Simulation summary

Li2AgF3 (Immm) / r2SCAN+SOC / reciprocal of the direction-averaged inverse hole effective mass 1.553 m_e